Simulation summary

| compound | space group | functional | remark | result |
|---|---|---|---|---|
| orthorhombic W2TaHfSi4 | Pmmm, No. 47 | PET-MAD-S 1.6 (machine-learned potential) | - | cell volume 124.2 Å³; number of atoms in the cell 8 |
| trigonal Cd2EuP2 | P-3m1, No. 164 | r2SCAN+rVV10 | - | cell volume (5 atoms) 113.8 Å³ |
| orthorhombic SnVO4 | Cmmm, No. 65 | r2SCAN+D3(BJ)-ATM | - | cell volume (12 atoms) 130.4 Å³ |
| ScNi4Ag | F-43m | DFT-PBEsol | doubtful | cell volume 304.7 Å³; number of formula units Z 4 |
| YMnPb | P63/mmc | DFT-PBEsol | - | cell volume 131.1 Å³; number of formula units Z 2 |
| orthorhombic ordered CuSn0.5Si0.5Te2 | Fmm2, No. 42 | r2SCAN+rVV10 | - | cell volume 907.5 Å³; number of atoms in the cell 32; volume per atom 28.36 Å³ |
| rhombohedral Cu2NiBa | R3m, No. 160 | DFT-PBEsol | - | cell volume (hexagonal axes, Z = 3) 238.5 Å³; volume per atom 19.88 Å³ |
| Y2ZrIn2 | Immm | DFT-r2SCAN | - | cell volume 273.5 Å³; number of formula units Z 2 |
| Mg2FeO4 | C2/m | r2SCAN+U | - | cell volume (Z = 2) 146.9 Å³ |
| rhombohedral RhZnF6 | R-3, No. 148 | DFT-PBEsol | - | cell volume (hexagonal axes, 24 atoms) 295.5 Å³ |
| hexagonal Ga2La | P6/mmm, No. 191 | DFT-PBEsol | - | cell volume (3 atoms) 69.24 Å³ |
| NaAlAs | C2/m | DFT-r2SCAN | - | cell volume 264.1 Å³; number of formula units Z 4 |
| tetragonal TiW2 | I4/mmm, No. 139 | rSCAN | - | cell volume (Z = 2) 94.63 Å³ |
| tetragonal HgCdTe2 | P-4m2, No. 115 | DFT-PBE | - | cell volume 146.2 Å³; number of formula units Z 1 |
| trigonal In3PSb2 | P3m1, No. 156 | SevenNet-0 (machine-learned potential) | - | cell volume 198.7 Å³; number of atoms in the cell 6; volume per atom 33.11 Å³ |
| Ga3SiCP3 | Pm | PET-OMat-S (machine-learned potential) | - | cell volume 141.6 Å³; number of formula units Z 1; volume per atom 17.70 Å³ |